[AM05] tetragonal Mn₂Au₁₀AlIn (space group No. 139), FM state: magnetic moment per atom = 0.61 μB per atom
[r2SCAN meta-GGA] tetragonal Sr₃Ag₂Fe₂O₅Se₂ (space group No. 139): magnetic moment per atom = 0.00 μB per atom
[r2SCAN+rVV10] monoclinic Zn₂PaI₈ (space group No. 12): magnetic moment per atom = 0.00 μB per atom
[r2SCAN+U] monoclinic MnAlPaO₅ (space group No. 15): magnetic moment per atom = 0.00 μB per atom
[DFT (PBEsol)] cubic Fe₃Cd (space group No. 223): magnetic moment per atom = 1.78 μB per atom
[r2SCAN meta-GGA] CoNi2AuN (space group P4/mmm): magnetic moment per atom = 0.47 μB per atom
[r2SCAN meta-GGA] monoclinic Ag₅In₂F₁₂ (space group No. 12): magnetic moment per atom = 0.00 μB per atom
[r2SCAN meta-GGA] rhombohedral La₆RhO₁₂ (space group No. 148) (remark: the magnetic order is undecided): magnetic moment per atom = 0.16 μB per atom